Mo₃WS₈ (Imm2) by rVV10 -> unit cell volume 445.4 Å³, number of formula units Z 2